{"compound": "1T-RhTe2", "space_group": "P-3m1", "method": "r²SCAN+D4", "total spin moment [μB/formula unit]": 0.00}
{"compound": "MgHfH₄", "space_group": "P4/mmm", "method": "rev-vdW-DF2", "total spin moment [μB/formula unit]": 0.00}
{"compound": "Ir3Al5", "space_group": "P63/mcm", "method": "DFT-r2SCAN", "total spin moment [μB/formula unit]": 0.00}
{"compound": "BeICl", "space_group": "I2₁2₁2₁", "method": "rev-vdW-DF2", "total spin moment [μB/formula unit]": 0.00}
{"compound": "Ag₃SbO₃", "space_group": "P3̄1m", "method": "r²SCAN+rVV10", "total spin moment [μB/formula unit]": 0.00}
{"compound": "CsMn₂AsPo", "space_group": "P4/mmm", "method": "r²SCAN+rVV10", "total spin moment [μB/formula unit]": 0.00}
{"compound": "Rb₂NbPdS₄", "space_group": "Fddd", "method": "r²SCAN+rVV10", "total spin moment [μB/formula unit]": 0.00}
{"compound": "VTe", "space_group": "P4/nmm", "method": "r²SCAN+rVV10", "total spin moment [μB/formula unit]": 0.00}
{"compound": "AcTaO4", "space_group": "I41/a", "method": "DFT-r2SCAN", "total spin moment [μB/formula unit]": 0.00}
{"compound": "CaPt₃Ga₂", "space_group": "P6/mmm", "method": "DFT-r2SCAN", "total spin moment [μB/formula unit]": 0.00}
{"compound": "GdCdAlTiO₆", "space_group": "P2₁", "method": "r²SCAN+U", "total spin moment [μB/formula unit]": 0.00}
{"compound": "Gd₃Ni₂Si₂N₃", "space_group": "I4/mmm", "method": "DFT-r2SCAN", "remark": "the magnetic order is undecided", "total spin moment [μB/formula unit]": 0.00}
{"compound": "Nb₃P₄", "space_group": "Cm", "method": "r²SCAN+rVV10", "total spin moment [μB/formula unit]": 0.00}
{"compound": "LiV₂F₆", "space_group": "P321", "method": "r²SCAN+U", "total spin moment [μB/formula unit]": 5.00}
{"compound": "ZnUO4", "space_group": "Imma", "method": "DFT-r2SCAN", "total spin moment [μB/formula unit]": 0.00}
{"compound": "Rb2Br3ClF2", "space_group": "P4/nmm", "method": "DFT-r2SCAN", "total spin moment [μB/formula unit]": 0.00}
{"compound": "Cu₂Sc₂O₅", "space_group": "Pna2₁", "method": "DFT-r2SCAN", "total spin moment [μB/formula unit]": 0.00}
{"compound": "TaW₃B₄", "space_group": "Pm", "method": "DFT-r2SCAN", "total spin moment [μB/formula unit]": 0.00}
{"compound": "AcInGe", "space_group": "Cmcm", "method": "DFT-r2SCAN", "total spin moment [μB/formula unit]": 0.00}
{"compound": "LiCo₂Ni", "space_group": "Immm", "method": "DFT-r2SCAN", "total spin moment [μB/formula unit]": 4.2}
{"compound": "Y₃VO₆", "space_group": "Cmc2₁", "method": "DFT-r2SCAN", "remark": "the magnetic order is undecided", "total spin moment [μB/formula unit]": 2.0}
{"compound": "Ni12Ga3Ge", "space_group": "P4/mmm", "method": "DFT-r2SCAN", "total spin moment [μB/formula unit]": 3.29}
{"compound": "Rb₂LiCoF₆", "space_group": "Immm", "method": "r²SCAN+U", "total spin moment [μB/formula unit]": 0.00}
{"compound": "LuCr3Se6", "space_group": "C2/m", "method": "r²SCAN+rVV10", "total spin moment [μB/formula unit]": 0.00}